Simulation summary

AgInO (Cmme) was studied in SevenNet-l3i5 (machine-learned potential) (remark: doubtful: it relaxed to a cell whose proportions differ from the given one's by over 8%), where its unit cell volume (Z = 4) equals 237.6 Å³.
AuNa2Rb2Br2Cl (P2/m) was studied in HSE06 hybrid DFT, where its conventional cell volume (8 atoms) equals 280.4 Å³.
Within BEEF-vdW, W7Nb (P4/mmm) is found to have a unit cell volume (Z = 1) of 131.1 Å³.
Ti2CGe MAX phase (P63/mmc) was studied in PET-OMat-S (machine-learned potential), where its unit cell volume equals 107.5 Å³ and its number of formula units Z equals 2.
Within PBE+D3, NaLuS2 (R-3m) is found to have a unit-cell volume (hexagonal axes) of 255.5 Å³ and a number of formula units Z of 3.
NBrCl (P-1) was studied in r2SCAN+D3(BJ), where its volume of the conventional unit cell equals 163.1 Å³, its number of formula units Z equals 2 and its volume per atom equals 27.18 Å³.
BiMg2PO6 (Cmcm) was studied in HSE06 hybrid DFT, where its unit cell volume (Z = 4) equals 492.9 Å³ and its volume per atom equals 12.32 Å³.
InTh3C2 (P63/mmc) was studied in r2SCAN meta-GGA, where its cell volume V (Z = 2) equals 283.1 Å³.
GaAlIn2SbAs3 (Pmm2) was studied in OFR2, where its volume of the unit cell (8 atoms) equals 212.7 Å³.
Within SOGGA11, Rh2RuCuZr8 (I4/mmm) is found to have a unit cell volume of 468.2 Å³, a number of formula units Z of 2 and a volume per atom of 19.51 Å³.
TiPt2Al (P4/mmm) was studied in MACE-MPA-0 (machine-learned potential), where its unit cell volume equals 59.58 Å³ and its number of formula units Z equals 1.
Ag7O8 (Fm-3m) was studied in r2SCAN meta-GGA, where its unit cell volume equals 961.2 Å³ and its number of formula units Z equals 4.